{"formula": "CaNiAs", "sg": "I41md", "xc": "r2SCAN", "energy above hull [meV/atom]": 6, "cohesive energy [eV/atom]": 4.10, "states at Fermi level [per eV per atom]": 0.47, "unenhanced Sommerfeld coefficient [mJ/(mol K²)]": 3.33, "density [g/cm³]": 5.06}
{"formula": "CaFeAsF", "sg": "P4/nmm", "xc": "r2SCAN", "isochoric heat capacity (50 K) [J/(mol K)]": 19.2, "isochoric heat capacity (100 K) [J/(mol K)]": 52.8, "isochoric heat capacity (200 K) [J/(mol K)]": 82.8, "isochoric heat capacity (298 K) [J/(mol K)]": 91.2, "isochoric heat capacity (600 K) [J/(mol K)]": 97.6, "isochoric heat capacity (1000 K) [J/(mol K)]": 98.8}